First-principles data

## B20-type manganese monogermanide, external pressure of 10 GPa
CHGNet 0.3.0 (machine-learned potential) results
remark: without LO-TO splitting
maximum zone-center phonon frequency (no LO-TO splitting): 237 1/cm

## Cd6S5Te (P3m1)
Stillinger-Weber (force field) results
remark: without LO-TO splitting
maximum zone-center phonon frequency (no LO-TO splitting): 374 1/cm

## LiY(CN2)2 (Pbcn)
r2SCAN meta-GGA results
remark: has imaginary modes; without LO-TO splitting
maximum zone-center phonon frequency (no LO-TO splitting): 2253 1/cm

## Pt4Ni3Ga (I4/mmm)
PET-OMat-S (machine-learned potential) results
remark: without LO-TO splitting
maximum zone-center phonon frequency (no LO-TO splitting): 230 1/cm

## PbCdSn2Se4 (P2/m), uniaxially strained by +1.5% along [100], zero transverse strain
DFT (PBEsol) results
remark: without LO-TO splitting
maximum zone-center phonon frequency (no LO-TO splitting): 150 1/cm

## Ni2AuGa (P4/mmm)
HSE06 hybrid DFT results
remark: without LO-TO splitting
maximum zone-center phonon frequency (no LO-TO splitting): 238 1/cm

## Ti3IrCo2 (P4/mmm)
r2SCAN meta-GGA results
remark: doubtful; without LO-TO splitting
maximum zone-center phonon frequency (no LO-TO splitting): 310 1/cm

## Bi4MgTe7 (P-3m1)
r²SCAN+rVV10 results
remark: without LO-TO splitting
maximum zone-center phonon frequency (no LO-TO splitting): 220 1/cm

## Be2GeSiP4 (I-4)
r2SCAN meta-GGA results
remark: without LO-TO splitting
maximum zone-center phonon frequency (no LO-TO splitting): 601 1/cm

## SCl2 (sulfur(II) chloride) (P212121)
r²SCAN+rVV10 results
remark: without LO-TO splitting
maximum zone-center phonon frequency (no LO-TO splitting): 513 1/cm

## Sc3S4 (Cmmm)
DFT (PBEsol) results
remark: without LO-TO splitting
maximum zone-center phonon frequency (no LO-TO splitting): 347 1/cm

## CsNa2LaCl6 (R3), on the lattice of CsNa2YCl6
DFT (PBEsol) results
remark: without LO-TO splitting
maximum zone-center phonon frequency (no LO-TO splitting): 251 1/cm

## MgCd2ZnSO3 (Pm), under uniaxial strain of +0.8% in the [010] direction
HSE06 hybrid DFT results
remark: without LO-TO splitting
maximum zone-center phonon frequency (no LO-TO splitting): 528 1/cm

## Cs2YbCl4 (I4/mmm)
DFT-LDA results
remark: without LO-TO splitting
maximum zone-center phonon frequency (no LO-TO splitting): 277 1/cm

## Bi2CoMnO6 (C2/c)
r²SCAN+U results
remark: without LO-TO splitting
maximum zone-center phonon frequency (no LO-TO splitting): 626 1/cm

## LaO2 (C2/m)
r2SCAN meta-GGA results
remark: without LO-TO splitting
maximum zone-center phonon frequency (no LO-TO splitting): 870 1/cm

## Pd16S7 (I-43m)
r2SCAN meta-GGA results
remark: without LO-TO splitting
maximum zone-center phonon frequency (no LO-TO splitting): 387 1/cm

## Y2AsSe (Pmmn)
DFT-LDA results
remark: without LO-TO splitting
maximum zone-center phonon frequency (no LO-TO splitting): 231 1/cm

## Sr2ZrPbO6 (C2/m)
DFT (PBEsol) results
remark: without LO-TO splitting
maximum zone-center phonon frequency (no LO-TO splitting): 712 1/cm

## Zr2Co2Ag (Immm), fixed Zr2Co2Cu cell
DFT (PBEsol) results
remark: without LO-TO splitting
maximum zone-center phonon frequency (no LO-TO splitting): 333 1/cm

## PbSn(PO4)2 (P21/c)
r2SCAN meta-GGA results
remark: without LO-TO splitting
maximum zone-center phonon frequency (no LO-TO splitting): 1182 1/cm

## GaAl4SbAs4 (Imm2), external pressure of 6 GPa
GFN1-xTB (tight binding) results
remark: without LO-TO splitting
maximum zone-center phonon frequency (no LO-TO splitting): 412 1/cm

## Cd2Mg2STe2Se (Amm2)
r2SCAN meta-GGA results
remark: without LO-TO splitting
maximum zone-center phonon frequency (no LO-TO splitting): 297 1/cm

## NiAs-type IrSb, under uniaxial strain of +3.6% in the [1-100] direction
r2SCAN meta-GGA results
remark: without LO-TO splitting
maximum zone-center phonon frequency (no LO-TO splitting): 182 1/cm